Calculated properties

compound & system & experimental value & method & computed band gap [eV] \\
\hline
A15 trichromium silicide & -1.2% biaxial strain in the (001) plane & unstrained Cr3Si (A15, Pm-3n): band gap 0 eV (metallic, no gap) & r2SCAN meta-GGA & 0.00 \\